crystal  space group  case  functional  remark  result
Ca4P6O19  P-1  Ca monovacancy (VCa), site 2i at 0.19 0.01 0.63  HSE06  further charges may be stable  acceptor ionization energy (0/-) 1.50 eV; charge-state transition level (0/-) under the CBM 5.93 eV; charge-state transition level (-/2-) referenced to the VBM 1.61 eV; charge-state transition level (-/2-) under the CBM 5.82 eV
tetragonal BaTiO3  P4mm  B on O's site, site 2c at 0.5 0 0.52  DD-RSH-CAM  By its imaginary polar vibration the perfect crystal would distort at 0 K, and these numbers are for the undistorted form  charge-state transition level (2-/3-) referenced to the VBM 4.12 eV; charge-state transition level (2-/3-) under the CBM 0.22 eV